Formula, Symmetry, Method, Result
AlBN2, P3m1, rev-vdW-DF2, conventional cell volume (Z = 3) 148.5 Å³
SnZnS2, R-3m, PET-OMat-S (machine-learned potential), "volume of the conventional unit cell (hexagonal axes, 12 atoms) 247.5 Å³"
Lu4AgLi3Te8, P-3m1, PET-OMat-S (machine-learned potential), unit cell volume (16 atoms) 447.1 Å³; volume per atom 27.94 Å³
GaTaO4, P21, r²SCAN+rVV10, cell volume V (12 atoms) 122.5 Å³
InScCs2Br6, Fm-3m, r²SCAN+rVV10, unit cell volume 1488 Å³; number of formula units Z 4
Pb7Ir2Ca, I4/mmm, r2SCAN, unit cell volume 524.7 Å³; number of formula units Z 2
orthorhombic barium metaplumbate, -, PBEsol, unit-cell volume 313.0 Å³; number of formula units Z 4
CsK2I3, P-3m1, MACE-MPA-0 (machine-learned potential), cell volume V (6 atoms) 300.7 Å³; volume per atom 50.12 Å³